Computed values

rhombohedral Ti₃AlC (R-3m, no. 166), Cd_Al, 1 of 7 replaced; r2SCAN; substitution energy 0.57 eV
orthorhombic ScFeGa₂ (Cmcm, no. 63); r2SCAN + SOC; orbital moments (spins along c, Fe) 0.066 μB
α-NdB₃O₆, Mg_Nd; r2SCAN with HSE06 band edges (remark: further charges may be stable; 4f levels left out); transition level above valence band (0/-1) 1.71 eV; transition level below conduction band (0/-1) 5.67 eV
monoclinic Mg₆PdZn₅ (P2/m, no. 10); r2SCAN; states at the Fermi level 0.28 per eV per atom
AlOCl/MoSe₂ bilayer; r2SCAN+rVV10; binding energy 12.8 meV/Å²; spacing 3.47 Å; interface dipole -0.0981 eV
Sr2Mn2P2N (C2/m); r2SCAN; mean Bader charge (Sr) 1.44 e; mean Bader charge (Mn) 0.89 e; mean Bader charge (P) -1.50 e; mean Bader charge (N) -1.66 e
monoclinic DyCu(TeO₃)₂Cl (P2₁/c, no. 14); r2SCAN+U; largest spin moment within a sphere without 4f moments 0.71 μB; best other order less best altermagnet -3.3 meV per magnetic atom
BaMgSbF (P4/nmm); r2SCAN; volume 26.1 Å³ per atom
melt-quenched amorphous S₀.₆₈Ge₀.₃₂; r2SCAN+rVV10 (remark: a learned potential made the glass; this method failed its lab check; its conductivities tend to be low); Allen-Feldman thermal conductivity (600 K) 0.218 W/(m K)
monoclinic Zn₂GeSiN₄ (P2₁, no. 4); r2SCAN; computed non-polar reference's band gap 2.03 eV
Zr7Zn (Fm-3m); r2SCAN; wavelength (dip in reflectance) 540 nm; reflectance (dip in reflectance) 51 %
tetragonal Cu₂MgSnTe₄ (I-4, no. 82), V_Mg; r2SCAN+rVV10 with HSE06 band edges (remark: further charges may be stable); transition level above valence band (-1/-2) 0.21 eV; transition level below conduction band (-1/-2) 0.50 eV
tetragonal Ag₄TiTe₄ (I-42m, no. 121), at T = 300 K; r2SCAN+rVV10; frequency below which heat is carried (50%) 16 cm-1; frequency below which heat is carried (90%) 47 cm-1
CuPO3F (P-1); r2SCAN; magnetic moment 0.00 μB per atom
orthorhombic TiNiGe (Pnma, no. 62), -2% strain applied along the [010] axis; r2SCAN; lowest optical phonon at the zone centre (negative if imaginary) 114.4 cm⁻¹
orthorhombic La₂SnS₅ (Pbam, no. 55); HSE06 + SOC; undoped Seebeck coefficient with scattering by density of states (300 K) -969 μV/K; undoped Seebeck coefficient with scattering by density of states (600 K) -499 μV/K; undoped Seebeck coefficient with scattering by density of states (900 K) -339 μV/K